Simulation summary

r2SCAN+rVV10 run on KYPuCl6 [P-31c] finished: volume of the unit cell = 563.2 Å³, number of atoms in the cell = 18
HSE06 run on FeMg₃O₄ [Cmmm] (remark: not the ground state) finished: volume of the unit cell (16 atoms) = 152.1 Å³, volume per atom = 9.507 Å³
PBE run on GaNi₂Ge₄ [P4/mbm] finished: volume of the unit cell = 221.1 Å³, number of formula units Z = 2
PET-OMat-S (machine-learned potential) run on NiLa₂O₄ [I4/mmm] finished: volume of the unit cell = 205.3 Å³, number of formula units Z = 2, volume per atom = 14.67 Å³